Computed values

CoK2O3 in P-1 by r2SCAN+U -> ΔEf -1.4 eV/atom
AlGaN3Sc in P3m1, constrained to the ScInAlN3 lattice by DFT (PBEsol) -> computed E_gap 1.3 eV
SiSn in P3m1 by DFT (PBEsol) -> Debye characteristic temperature from elastic data 319.8 K
Zn4Sb2S7 in Imm2 by r2SCAN+rVV10 -> magnetization M 0.0 μB per atom
CsCrF3 in P4/mmm by r2SCAN+U -> computed minimum direct band gap 1.62 eV
InPt2 in P6_3/mmc by DFT (PBE) -> magnetization M 0.0 μB per atom
RuW2MoC4 in Pmm2 by DFT (PBEsol) -> softest optical mode frequency at q = 0 (negative if unstable) 166.4 cm-1, λ 0.360, 300 K electron mean free path 7.249 nm
NaInSe2 in R-3m, +3.6% biaxial strain in the (0001) plane, other dimensions held by PBE+rVV10L -> computed E_gap 0.8 eV